Calculated properties

compound & symmetry & system & method & remark & result \\
\hline
Hf$_{2}$NbC$_{3}$(10$\bar{1}$0) & P$\bar{3}$m1 & 5.6 Å film & r²SCAN+SOC & doubtful: the average over energy may be far from the value at the Fermi level itself, and can even change the other way & near-Fermi-level density of states (DOS, window half-width ≈ 0.2 eV) 0.304 states/eV per atom \\
Li$_{2}$CdSiTe$_{4}$ & I$\bar{4}$2m & -2.25% uniaxial strain along [001] & B3LYP & - & calculated minimum vertical band gap 2.398 eV \\
ZrNi$_{9}$In$_{2}$ & R$\bar{3}$m & - & r2SCAN & - & zirconium 4d occupation number per atom 3.1; barycentre of the filled part of the Zr 4d band referenced to the Fermi energy -2.82 eV; nickel 3d occupation number per atom 8.8; barycentre of the filled part of the Ni 3d band referenced to the Fermi energy -2.04 eV; indium 5s occupation number per atom 1.2; barycentre of the filled part of the In 5s band referenced to the Fermi energy -6.66 eV \\
silver aluminium oxide (AgAlO$_{2}$) & Pna2$_{1}$ & substitutional Mn impurity at the Al site & r²SCAN with HSE06 band edges & further charges may be stable & emission linewidth at room temperature for hole capture by the 0 charge state 0.52 eV \\